Simulation summary

- junction between Hg0.3125Zn0.1875Cd0.5Te and CdS1−xTex (x = 0.9375) on a (110) Cd0.3125Mg0.6875Te substrate: HSE06 + SOC CBO (CdS0.0625Te0.9375 relative to Hg0.3125Zn0.1875Cd0.5Te) 0.213 eV, VBO (Hg0.3125Zn0.1875Cd0.5Te relative to CdS0.0625Te0.9375) 0.193 eV, computed bandgap of Hg0.3125Zn0.1875Cd0.5Te 0.789 eV, computed bandgap of CdS0.0625Te0.9375 1.195 eV
- AgSeF5 in Pnma: r2SCAN+rVV10 hole effective mass along [001] 6.2 m_0, b-axis hole mass mh,b 24 m_0
- BeZn2CdTe4 in P-42m: PET-OMAD-S+D3(BJ) (machine-learned potential) (remark: without LO-TO splitting) maximum zone-center phonon frequency (no LO-TO splitting) 453 cm^-1
- La2CuRhO6 in R-3: r2SCAN meta-GGA C15 11.4 GPa
- CsBiSnCl6 in P312: r2SCAN+rVV10 Cs 5p electron count per atom (filled states) 6.0, band center ε_5p − E_VBM of occupied Cs states -6.96 eV, Bi 6s electron count per atom (filled states) 2.0, band center ε_6s − E_VBM of occupied Bi states -9.46 eV, Bi 6p electron count per atom (filled states) 1.8, Sn 5s electron count per atom (filled states) 2.0
- K2Mg5Sn3 in I4/mmm: r2SCAN meta-GGA imaginary dielectric function ε2 (interband only) at 3 eV 28, imaginary dielectric function ε2 (interband only) at 5 eV 1.9
- K3TaSe4 in Pnma: HSE06 hybrid DFT ε∞ 3.93, refractive index 1.98, birefringence Δn 0.041, normal-incidence reflectance below the band gap 0.109, electronic dipole polarizability 30.1 Å³ per formula unit
- Si(100) contacted by Mo: r2SCAN with HSE06 band edges Schottky barrier to the conduction band 0.44 eV, Schottky barrier to the valence band 0.68 eV [expt.: Mo on Si: Schottky barrier for electrons = 0.68 eV (n-type, typical value), Schottky barrier for holes = 0.42 eV (p-type diffused guard ring, heavily doped)]
- BaGe4O9 (barium tetragermanate) in P321, F_O center, site 6g at 0.11 0.79 0.69: HSE06 hybrid DFT (remark: The perfect crystal gains by a distortion that a defect or a carrier set off in another calculation, so it is probably unstable at 0 K, and these numbers are for the undistorted form) (+1/-1) CTL above the VBM 3.99 eV, (+1/-1) CTL below the CBM 1.27 eV
- Hf4N3 in R-3m: PET-MAD-S 1.6 (machine-learned potential) lowest zone-center optical phonon frequency (negative if imaginary) 81.97 cm^-1
- Y2InGaSe in Cm: MS1 average DOS within approximately ±0.4 eV of the Fermi level 0.217 states/eV per atom
- Sr2ZrIr4Ge3 in P-4m2: r2SCAN meta-GGA bulk modulus B 129 GPa
- Mg18In11 in Cm: r2SCAN meta-GGA mean Bader effective charge QB of Mg 1.19 e, mean Bader effective charge QB of In -1.87 e
- Fm-3m HfO2(111) on P42/nmc ZrO2(101): r2SCAN+rVV10 with HSE06 band edges VBO (HfO2 relative to ZrO2) 0.70 eV, CBO (HfO2 relative to ZrO2) 0.43 eV
- KMgVBr6 in C2/c: r2SCAN+U+rVV10 E_f -1.46 eV per atom
- Pb2W2S3Se5 in P3m1: r2SCAN+rVV10 average volume per atom 23.0 Å3/atom
- Pd3Ag2 in R-3m: r2SCAN meta-GGA d ln M/d ln V 0.98, incompressibility K 147 GPa
- KCu(CO3)F in Pmc21: r2SCAN meta-GGA frequency-pressure slope of the highest phonon mode 5.7 cm-1/GPa, Grüneisen parameter γi of the highest-wavenumber mode 0.21, γ_min for phonon modes with ω ≥ 50 cm-1 0.02, bulk modulus (K) 58 GPa
- Ag2CuNTe4 in P-42c: DFT-LDA average DOS within approximately ±0.4 eV of the Fermi level 0.494 states/eV per atom
- Y6NiSe3S2 in C2/m: r2SCAN meta-GGA Y 4d PDOS at EF (states/eV/Y atom) 0.43, Ni 3d PDOS at EF (states/eV/Ni atom) 0.16, Se 4p PDOS at EF (states/eV/Se atom) 0.064, S 3p PDOS at EF (states/eV/S atom) 0.036
- La2SbN in P4/nmm, (100)-oriented surface, La2SbN-terminated, with La2SbN beneath: r2SCAN+rVV10 half the trace of the surface stress tensor (tensile positive) 1.5 N/m
- Ti3TaN in Pm-3m, neutral Vac_Ti center, 40-atom cell, from the pure elements: PET-OMat-S (machine-learned potential) formation enthalpy 3.59 eV
- α-V3S(110)/monoclinic TaAs2(10-1) interface: r2SCAN+rVV10 work of separation 2.41 J/m², shortest interatomic distance across the interface 2.42 Å, CPD -1.20 eV
- WNbAs2P2 in Cm: DFT (PBEsol) average DOS within approximately ±0.2 eV of the Fermi level 0.403 states/eV per atom, Hill-averaged shear modulus GH 103.2 GPa, Young's modulus (Voigt–Reuss–Hill average) 256.4 GPa, Poisson's ratio (Hill) 0.243, polycrystalline longitudinal elastic wave velocity vl 6.013 km/s, transverse sound velocity vt of the polycrystalline aggregate 3.506 km/s